Simulation summary

[r2SCAN + spin-orbit coupling] Pd2Ni2Ti2HfAs4 (Pm), electrons in the conduction band (remark: The undoped crystal's own electrons and holes change the coefficient by 10 μV/K or more up to 10²¹ per cm³ at 300 K, up to 10²¹ at 600 K and up to 10²¹ at 900 K, and the second set's often at heavier doping and lower temperature too. Those values, of which some even have their sign reversed, hang on the overlap, and on giving electrons and holes the same relaxation time. r2SCAN can close a real gap. HSE06 gives these bands no gap): Seebeck coefficient S at T = 600 K and doping concentration 1e+18 cm⁻³ = 4 μV/K, Seebeck coefficient S at T = 600 K and doping concentration 1e+19 cm⁻³ = 3 μV/K, Seebeck coefficient S at T = 600 K and doping concentration 1e+20 cm⁻³ = -6 μV/K, Seebeck coefficient S at T = 600 K and doping concentration 1e+21 cm⁻³ = -61 μV/K
[SOGGA11] B7As3Sb4 (R3) (remark: doubtful: it includes the strain energy of another functional's geometry): formation enthalpy = 0.2 eV per atom
[r2SCAN meta-GGA] Sn2NiTi6 (P-62m): volume dependence of the magnetic moment, ∂ln m/∂ln V = 3.65, bulk modulus −V(∂P/∂V) = 116 GPa
[HSEsol] ZrPt2 (Immm), on the lattice of NbPt2: frequency of the lowest Γ-point optical mode (negative values denote imaginary frequencies) = 106.8 1/cm